Computed values

When Ac3Al2CrO9 (space group P-3m1) is calculated with r2SCAN+U, the shortest Al–O bond length is 1.92 Å, the shortest Cr–O bond length is 1.99 Å and the shortest Ac–O bond length is 2.74 Å. When CdVSbO₆ (space group P-31c, #163) is calculated with r2SCAN meta-GGA, the shortest V–O bond length is 1.88 Å, the shortest Sb–O bond length is 1.98 Å and the shortest Cd–O bond length is 2.33 Å. When SnGeSe₃ (space group P2₁/c, #14) is calculated with r2SCAN+rVV10, the shortest Ge–Se bond length is 2.34 Å and the shortest Sn–Se bond length is 2.78 Å. When Li₄GdSbO₆ (space group C2, #5) is calculated with r2SCAN meta-GGA, the shortest Sb–O bond length is 2.00 Å, the shortest Li–O bond length is 2.01 Å and the shortest Gd–O bond length is 2.27 Å. We ran r2SCAN meta-GGA on CoNiRh (space group I4mm, #107) and found that its shortest Co–Ni bond length is 2.46 Å and its shortest Co–Rh bond length is 2.57 Å. When LuHBr (space group R-3m) is calculated with r2SCAN+rVV10, the shortest Lu–H bond length is 2.11 Å and the shortest Lu–Br bond length is 2.81 Å. We ran r2SCAN meta-GGA on Y5Ir2Sb (space group I4/mcm) and found that its shortest Y–Ir bond length is 2.87 Å and its shortest Y–Sb bond length is 3.32 Å. When La₂Ir₃Ga (space group R-3m, #166) is calculated with r2SCAN meta-GGA, the shortest Ir–Ga bond length is 2.62 Å and the shortest La–Ir bond length is 3.00 Å. When CaSc₃Au₄ (space group R-3m, #166) is calculated with r2SCAN meta-GGA, the shortest Sc–Au bond length is 2.80 Å and the shortest Ca–Au bond length is 3.04 Å. When Mg₃PdO₂(BO₃)₂ (space group C2/m, #12) is calculated with r2SCAN meta-GGA, the shortest B–O bond length is 1.34 Å, the shortest Pd–O bond length is 2.01 Å and the shortest Mg–O bond length is 2.03 Å. We ran r2SCAN meta-GGA on BaSi₂TeO₈ (space group C2/m, #12) and found that its shortest Si–O bond length is 1.57 Å, its shortest Te–O bond length is 1.88 Å and its shortest Ba–O bond length is 2.74 Å. We ran r2SCAN+rVV10 on Tl₃Ce₂MnSe₆ (space group C2/m, #12) and found that its shortest Mn–Se bond length is 2.77 Å, its shortest Ce–Se bond length is 2.90 Å and its shortest Tl–Se bond length is 3.26 Å. We ran r2SCAN meta-GGA on BaMgAu (space group P-62m, #189) and found that its shortest Mg–Au bond length is 2.87 Å and its shortest Ba–Au bond length is 3.34 Å. We ran r2SCAN meta-GGA on PdTeO₄ (space group P2₁/c, #14) and found that its shortest Te–O bond length is 1.88 Å and its shortest Pd–O bond length is 2.15 Å. We ran r2SCAN meta-GGA on Y₅Tl₄In (space group P4/mmm, #123) and found that its shortest Y–In bond length is 3.26 Å and its shortest Y–Tl bond length is 3.27 Å. We ran r2SCAN+rVV10 on La6GeSe4 (space group Cmcm) and found that its shortest La–Se bond length is 2.96 Å and its shortest La–Ge bond length is 3.05 Å. When PbMgI₄ (space group C2/m, #12) is calculated with r2SCAN+rVV10, the shortest Mg–I bond length is 2.93 Å and the shortest Pb–I bond length is 3.20 Å. We ran r2SCAN meta-GGA on La3RuPd2 (space group P4/mmm) and found that its shortest La–Ru bond length is 3.08 Å and its shortest La–Pd bond length is 3.13 Å. We ran r2SCAN meta-GGA on YNiGa₆ (space group P4/mmm, #123) and found that its closest Ga–Ga contact distance is 2.37 Å, its shortest Ni–Ga bond length is 2.46 Å and its shortest Y–Ga bond length is 3.17 Å. When Sr₂AgGa₄Ge₃ (space group P-4m2, #115) is calculated with r2SCAN meta-GGA, the shortest Ga–Ge bond length is 2.54 Å, the shortest Ag–Ga bond length is 2.65 Å and the shortest Sr–Ag bond length is 3.43 Å. When MgAgP (space group P6₃/mmc, #194) is calculated with r2SCAN meta-GGA, the shortest Ag–P bond length is 2.45 Å and the shortest Mg–Ag bond length is 3.00 Å. When ScZr₂Ni₄Si₄ (space group Immm, #71) is calculated with r2SCAN meta-GGA, the shortest Ni–Si bond length is 2.35 Å, the shortest Sc–Si bond length is 2.73 Å and the shortest Zr–Si bond length is 2.79 Å. When Cr₂NbV₃(PO₄)₆ (space group P1, #1) is calculated with r2SCAN+U, the shortest P–O bond length is 1.49 Å, the shortest Nb–O bond length is 1.91 Å, the shortest V–O bond length is 1.93 Å and the shortest Cr–O bond length is 2.09 Å. When KVO₂(IO₃)₂·H₂O (space group P2₁2₁2₁, #19) is calculated with r2SCAN meta-GGA, the shortest H–O bond length is 0.98 Å, the shortest V–O bond length is 1.61 Å, the shortest I–O bond length is 1.79 Å and the shortest K–O bond length is 2.75 Å. When Ba₃CrSn₂O₉ (space group C2/m, #12) is calculated with r2SCAN+U, the shortest Cr–O bond length is 1.93 Å, the shortest Sn–O bond length is 2.05 Å and the shortest Ba–O bond length is 2.80 Å. We ran r2SCAN meta-GGA on BaPt₂Ga₂ (space group P4/nmm, #129) and found that its shortest Pt–Ga bond length is 2.57 Å and its shortest Ba–Pt bond length is 3.41 Å. When BaIrGa₂ (space group P6₃/mmc, #194) is calculated with r2SCAN meta-GGA, the shortest Ir–Ga bond length is 2.55 Å and the shortest Ba–Ga bond length is 3.43 Å. We ran r2SCAN meta-GGA on Ca₂AuZnN (space group P2₁/m, #11) and found that its shortest Zn–N bond length is 1.98 Å, its shortest Ca–N bond length is 2.39 Å and its shortest Au–Zn bond length is 2.68 Å. We ran r2SCAN meta-GGA on L21 TbAg₂In and found that its shortest Ag–In bond length is 3.01 Å and its shortest Tb–Ag bond length is 3.01 Å. When C₅H₄O₂ (space group Pna2₁, #33) is calculated with r2SCAN+rVV10, the shortest C–H bond length is 1.08 Å and the shortest C–O bond length is 1.22 Å. We ran r2SCAN meta-GGA on Ti₄CuGe₃ (space group I4/mcm, #140) and found that its closest Cu–Cu contact distance is 2.48 Å, its closest Ge–Ge contact distance is 2.48 Å, its shortest Cu–Ge bond length is 2.51 Å and its shortest Ti–Ge bond length is 2.63 Å. We ran r2SCAN meta-GGA on Ba₂RhN₂ (space group I4/mmm, #139) and found that its shortest Rh–N bond length is 1.84 Å and its shortest Ba–N bond length is 2.83 Å.